{"formula": "MnAlTe", "sg": "#216", "xc": "r2SCAN meta-GGA", "remark": "not the ground state", "unit cell volume [Å³]": 285.1, "number of formula units Z": 4}